First-principles data

We ran DFT-PBEsol on Gd2S2Te in I4/mmm, tetragonal and found that its calculated density is 6.412 g/cm3, its mean nearest-neighbour distance is 2.851 angstrom, its a-axis lattice constant is 4.398 angstrom, its cell parameter along the c axis is 13.56 angstrom and its average of the 4 shortest interatomic distances from the Gd site is 2.651 angstrom.

When Na2InAsI6 in R3, rhombohedral is calculated with DFT-HSE06, the calculated density is 4.161 g/cm3, the mean nearest-neighbour distance is 2.996 angstrom, the a-axis lattice constant is 7.955 angstrom, the cell parameter along the c axis is 21.78 angstrom and the average of the 6 shortest interatomic distances from the As site is 2.882 angstrom.

We ran r²SCAN+rVV10 on Sb11S18 in P1 and found that its calculated density is 4.32 g/cm3, its energy above the lowest-energy combination of other phases is 84 meV per atom, its cohesive energy (E_coh) is 3.19 eV/atom and its total DOS at the Fermi energy is 0.20 per eV per atom.

When SnIr2O6 in Pmn21, orthorhombic is calculated with r²SCAN+rVV10, the calculated density is 10.05 g/cm3, the energy above the lowest-energy combination of other phases is 11 meV per atom, the cohesive energy (E_coh) is 5.27 eV/atom and the total DOS at the Fermi energy is 0.31 per eV per atom.